Na₄H₄TeSSe₂ in Cm; PBEsol; unit cell volume (Z = 2): 469.6 Å³